HfSe (hafnium selenide) (P4/nmm, no. 129) | HSE06+D3(BJ) | conventional cell volume 74.23 Å³ | number of atoms in the cell 4 | volume per atom 18.56 Å³
TiCr5Se6 (titanium chromium selenide) (P-31m, no. 162) | MACE-MPA-0 (machine-learned potential) | cell volume V 227.6 Å³ | number of atoms in the cell 12
GaLaOS2 (Pca21, no. 29) | HSE06 hybrid DFT | unit cell volume (20 atoms) 404.4 Å³
ClRe3S4 (P-1, no. 2) | PBE+D3(BJ) | conventional cell volume (Z = 2) 320.2 Å³
FrYTe2 (francium yttrium telluride) (P63/mmc, no. 194) | DFT (PBEsol) | unit cell volume 308.3 Å³ | number of formula units Z 2 | volume per atom 38.53 Å³
C8Si7Zr (Pm, no. 6) | r2SCAN meta-GGA | unit cell volume 176.8 Å³ | number of formula units Z 1
LiLaTe (P63/mmc) | DFT (PBE) | conventional cell volume 152.3 Å³ | number of formula units Z 2
S3TeW2 (Imm2, no. 44) | PBE+D3(BJ) | unit-cell volume 464.3 Å³ | number of formula units Z 4
BrClLi2 (P3m1, no. 156) | PET-MAD-S 1.6 (machine-learned potential) | cell volume 90.68 Å³ | number of formula units Z 1
elpasolite F6GaNaRb2 | r2SCAN meta-GGA | volume of the unit cell 588.4 Å³ | number of formula units Z 4 | volume per atom 14.71 Å³
Cl2Na4Te2Zn (I4/mmm, no. 139) | DFT (PBE) | unit cell volume (Z = 2) 512.4 Å³
YScB8 (yttrium scandium boride) (P4/mbm, no. 127) | r2SCAN meta-GGA | cell volume 390.4 Å³ | number of atoms in the cell 40